{"formula": "SnHgSTe", "sg": "#123", "xc": "PET-MAD-S 1.6 (machine-learned potential)", "compression modulus [GPa]": 51}
{"formula": "PtPd3Ba4", "sg": "#25", "xc": "r2SCAN meta-GGA", "d_NN(Pd–Pd) [angstrom]": 2.83, "shortest Pd–Pt distance [angstrom]": 2.88, "shortest Ba–Pd distance [angstrom]": 3.28, "shortest Ba–Pt distance [angstrom]": 3.29}
{"formula": "Mn3Li8Si4O15", "sg": "#8", "xc": "r²SCAN+U", "magnetization allowing for noncollinear spins [T]": 0.00, "net magnetic moment per magnetic atom with unconstrained spin directions [Bohr magnetons]": 0.00}
{"formula": "In2Co2Sr", "sg": "#139", "xc": "BEEF-vdW", "remark": "without LO-TO splitting", "highest optical phonon frequency at Γ [cm⁻¹]": 271}
{"formula": "Ba3Te2Se", "sg": "#164", "xc": "GW (G0W0 from r²SCAN)", "theoretical energy gap [eV]": 3.06}
{"formula": "ZrNiGeAs", "sg": "#129", "xc": "PET-OMat-S (machine-learned potential)", "ΔE_f [eV per atom]": -0.69}
{"formula": "Hg2GeO4", "sg": "#70", "case": "holes", "xc": "HSE06 + SOC", "900 K Seebeck coefficient when doped to 1e+18 carriers per cubic centimeter [uV/K]": 856, "900 K Seebeck coefficient when doped to 1e+19 carriers per cubic centimeter [uV/K]": 658, "900 K Seebeck coefficient when doped to 1e+20 carriers per cubic centimeter [uV/K]": 459, "900 K Seebeck coefficient when doped to 1e+21 carriers per cubic centimeter [uV/K]": 261}
{"formula": "NbKSe2", "sg": "#194", "xc": "r2SCAN meta-GGA", "ΔE_f [eV per atom]": -1.18}
{"formula": "MnLaSi2", "sg": "#63", "case": "dilute As solute", "xc": "r2SCAN meta-GGA", "remark": "it replaces Si", "enthalpy of dissolution per solute atom at saturation [eV]": 1.22, "ΔV on adding the solute [Å³ per solute atom]": 3.9}
{"formula": "Al2CuRh", "sg": "#67", "xc": "r2SCAN meta-GGA", "shear modulus of elasticity [GPa]": 103, "E [GPa]": 257}
{"formula": "hafnium germanate", "sg": "#141", "xc": "mBEEF", "electron band mass [m_e]": 0.48}
{"formula": "PaPbLi2Br8", "sg": "#2", "xc": "r²SCAN+rVV10", "⟨V_Bader⟩(Li) [Å^3]": 4.0, "⟨V_Bader⟩(Pb) [Å^3]": 25.4, "⟨V_Bader⟩(Pa) [Å^3]": 20.8, "⟨V_Bader⟩(Br) [Å^3]": 40.9}